When Mn3FeSn2(PO4)6 in P1 is calculated with r²SCAN+U, the electron effective mass is 5.20 m₀. When δ-GaSe in P63mc, hexagonal is calculated with r²SCAN+D3(BJ), the electron effective mass is 0.14 m₀. In experiments on GaSe (hexagonal, P63/mmc), the electron mass is 1.6 m_e (along c). When Si3GeO8 in I-42m, tetragonal is calculated with TASK, the electron effective mass is 0.60 m₀. We ran BEEF-vdW on NaSrGeNbO6 in F-43m and found that its electron effective mass is 1.28 m₀. When K4BaV6O18 in R3c, rhombohedral is calculated with DFT (r2SCAN), the electron effective mass is 18.00 m₀. We ran r²SCAN+rVV10 on InSnF3 in Cm, monoclinic and found that its electron effective mass is 0.71 m₀. We ran HSE06+D3 on HgF in I4/mmm, tetragonal and found that its electron effective mass is 0.40 m₀. We ran DFT (r2SCAN) on Dy3S2Cl5 in Pnma and found that its electron effective mass is 2.50 m₀.